DFT results

## SiWN$_{2}$ [P3m1]
DFT (PBE) results
cell volume V: 42.38 Å³
number of atoms in the cell: 4
volume per atom: 10.60 Å³

## LaScIn$_{2}$N$_{4}$ [Cmmm]
DFT (PBEsol) results
cell volume V: 217.0 Å³
number of formula units Z: 2

## Zn$_{2}$(TeO$_{3}$)Cl$_{2}$ [P2$_{1}$/c]
r2SCAN+D4 results
cell volume V: 616.6 Å³
number of formula units Z: 4

## La$_{2}$Sb$_{4}$O$_{8}$BrCl [I4/mmm]
r2SCAN meta-GGA results
cell volume V (32 atoms): 543.8 Å³